- Fe3CoNi4 (P4/mmm): GGA-PBEsol net magnetic moment 11.82 μB per formula unit
- neodymium oxysulfide (P-3m1): TASK (remark: other calculations of this phase find no net moment) magnetic moment 6.0 μB/formula unit
- Ti3O5 (C2/m): r2SCAN+U total spin moment per formula unit 0.00 μB
- Tc2Os6IrC (P3m1): r2SCAN meta-GGA magnetic moment 0.00 μB per formula unit
- Sc2MnFeAu8 (I4/mmm): optB86b-vdW+SOC (remark: another spin order may be lower) total magnetic moment 7.05 μB/formula unit
- Cu2NiGe (Pmmn): r2SCAN meta-GGA magnetic moment per formula unit 0.00 μB
- Mn2Fe2PdPt (P2/m): optPBE-vdW (remark: not the ground state) net magnetic moment per f.u. 13.21 μB
- LiUF5 (I41/a): r2SCAN+rVV10 (remark: the magnetic order is undecided) net magnetic moment 2.00 μB per formula unit
- Np2MoO7 (Cmcm): r2SCAN meta-GGA (remark: the magnetic order is undecided) magnetic moment 6.0 μB/formula unit
- MnNi6Al (Fm-3m): r2SCAN meta-GGA net magnetic moment 6.26 μB/formula unit
- wurtzite cadmium telluride (P6_3mc): HSE06+D3 magnetic moment 0.00 μB/formula unit
- Fe2Co4InSi (R-3m): r2SCAN meta-GGA (remark: another spin order may be lower) net magnetic moment per f.u. 11.00 μB
- L10 TiRh: GGA-PBE total spin moment per formula unit 0.00 μB
- rocksalt cesium fluoride: r2SCAN+rVV10 magnetic moment 0.00 μB per formula unit
- Er3InSe2 (Immm): r2SCAN meta-GGA (remark: 4f moments left out) net magnetic moment 0.00 μB per formula unit
- Li3Ga3As4O12 (I-43d): r2SCAN meta-GGA magnetic moment 0.00 μB per formula unit
- LiCeS2 (R-3m): PBEsol+SOC (remark: another spin order may be lower) net magnetic moment 0.95 μB/formula unit
- Ir3Zn5 (Amm2): r2SCAN meta-GGA net moment per formula unit 0.00 μB
- CrP2Se6 (R3): GAM total magnetic moment 2.00 μB/formula unit
- In3SbSe2 (Amm2): r2SCAN+rVV10 total magnetic moment per formula unit 0.00 μB
- Cu3Au-type MnNi3: GGA-PBEsol magnetic moment per formula unit 4.52 μB
- NbPd3In2 (P4/mmm): r2SCAN meta-GGA total magnetic moment per formula unit 0.00 μB
- Y2PtP2S (P1): r2SCAN+rVV10 net magnetic moment 0.00 μB per formula unit
- SrMgIn2O5 (P-6m2): r2SCAN meta-GGA magnetic moment 0.00 μB per formula unit